Calculated properties

Within PBEsol+DMFT, Pd3Sn in Fm-3m (on the lattice of Cu3Sn) is found to have an electronic heat capacity coefficient γ of 3.008 mJ/(mol K²). Within PBEsol+DMFT, NbCo2Ga in #139 is found to have an electronic heat capacity coefficient γ of 28.088 mJ/(mol K²). Within PBEsol+DMFT, LaFeIrAsP in C222 is found to have an electronic heat capacity coefficient γ of 6.750 mJ/(mol K²). W2Ru3Al3 in #38 was studied in PBEsol+DMFT, where its electronic heat capacity coefficient γ equals 9.904 mJ/(mol K²). PdNiGe in P4/nmm was studied in PBEsol+DMFT, where its electronic heat capacity coefficient γ equals 1.212 mJ/(mol K²). Co2PtCu in P4mm (on the lattice of Co2NiCu) was studied in PBEsol+DMFT, where its electronic heat capacity coefficient γ equals 34.388 mJ/(mol K²). Within PBEsol+DMFT, PdNiTe4 in #10 (shear strain of +4.5% between the [001] and [010] directions) is found to have an electronic heat capacity coefficient γ of 7.062 mJ/(mol K²). Within PBEsol+DMFT, SrNiSnN in #129 is found to have an electronic heat capacity coefficient γ of 3.412 mJ/(mol K²).